First-principles data

Within r2SCAN, AlTcTh (Pnma) is found to have a plasma frequency of 2.28 eV, a rms Fermi velocity of 3.12 ×10⁵ m/s, a resistivity times mean free path of 31.2 ×10⁻¹⁶ Ω m², a lowest plasma frequency of 1.86 eV, a highest plasma frequency of 2.61 eV and a resistivity times mean free path along best axis of 24.4 ×10⁻¹⁶ Ω m².
AlB₃P₂As₂ (Cmm2) was studied in HSE06, where its calculated smallest direct gap equals 1.192 eV, its hole mass (harmonic mean over directions) equals 0.264 m_e, its shear modulus (Hill average) equals 100.6 GPa, its Young's modulus (Hill average) equals 239.4 GPa, its Poisson's ratio (Hill average) equals 0.191 and its Vickers hardness (empirical estimate) equals 15.19 GPa.
the AlₓGa₁₋ₓAs (x = 0.75)–AlAs₁₋ₓPₓ (x = 0.4375) heterointerface, strained to AlAs₀.₅₆₂₅P₀.₄₃₇₅ (001) was studied in HSE06 + SOC, where its electron barrier from the first layer into the second equals -0.214 eV, its hole barrier from the first layer into the second equals 0.411 eV, its calculated first layer's gap equals 1.841 eV and its calculated second layer's gap equals 2.038 eV.
Within PET-OMat-S (machine-learned potential), MoRePAs₃ (Cm) (remark: without LO-TO splitting) is found to have a highest zone-center phonon of 352 cm-1.
La₂N₂S (C2/c) was studied in HSE06, where its calculated least direct gap equals 1.37 eV and its calculated band gap with spin-orbit coupling equals 1.26 eV.
CsYTe2 (R3m) was studied in r2SCAN, where its lowest optical phonon at the zone centre (negative if imaginary) equals 51.67 cm⁻¹, its mean lattice thermal conductivity at 300 K equals 1.840 W/(m K), its lattice thermal conductivity across the c axis at 300 K equals 2.135 W/(m K), its lattice thermal conductivity along the c axis at 300 K equals 1.250 W/(m K) and its mean lattice thermal conductivity at 300 K with a single isotope of each element equals 1.847 W/(m K).
Within r2SCAN + SOC, ZnCd₂PbF₈ (P2/m) is found to have a r2SCAN gap with the coupling of 3.78 eV.
The (10-10) surface of Nd3UO6Cl3 (P63/m) (ending in Cl over Nd) was studied in r2SCAN (remark: 4f levels left out), where its tensile surface stress averaged over directions equals 0.7 N/m.
Within r2SCAN+rVV10, LiOH·H₂O (C2/m) is found to have an electron density of states mass of 0.55 m_e, an effective density of conduction states at 300 K of 1e+19 per cm³, a distance to the next conduction band of 2.75 eV, a hole mass of 4.3 m_e, a hole density of states mass of 5.8 m_e and an effective density of valence states at 300 K of 3.5e+20 per cm³.
SnAgYSe₃ (Cmcm) was studied in r2SCAN (remark: has imaginary modes; without LO-TO splitting), where its highest zone-center phonon equals 188 cm-1.
Within PET-OMAD-S (machine-learned potential), Ag2CuPS4 (I-4) is found to have a lowest optical phonon at the zone centre (negative if imaginary) of 30.64 cm⁻¹.
InZnYCa (P4mm) was studied in r2SCAN, where its interband ε2 (3 eV) equals 12 and its interband ε2 (5 eV) equals 4.7.